{"compound": "SnAl4O7", "space_group": "Pmn21", "system": "P substituting for O (site 4 of 4), 1 in 28", "method": "r²SCAN", "cell spin magnetic moment [μB]": 1, "largest local spin magnetic moment μ_spin [μB]": 0.424}
{"compound": "YAgIn2", "space_group": "I4/mmm", "method": "r²SCAN", "unscreened plasma frequency ωp from the r²SCAN functional [eV]": 4.67, "line resistivity at 8 nm linewidth and 300 K (square cross-section, r2SCAN) [μΩ·cm]": 32.4, "phonon-limited resistivity at 77 K from the Ziman formula (r2SCAN) [μΩ·cm]": 3.56, "r2SCAN Drude scattering time τ at 300 K [fs]": 13.0, "temperature coefficient of resistivity (TCR) due to electron-phonon scattering at 300 K, calculated with r2SCAN [% per K]": 0.345, "resistivity ratio of the least conductive to the most conductive direction at the r2SCAN level": 2.01}